Simulation summary

With r2SCAN, we obtain for La4Au (I4/mmm) a position of the reflectivity dip of 630 nm and a reflectance at the dip of 61 %.
Calculations on Nb3HfCN2 (Imm2, No. 44) with mBEEF (remark: doubtful: it includes the strain energy of another functional's geometry) yield an enthalpy of formation of -1.03 eV per atom.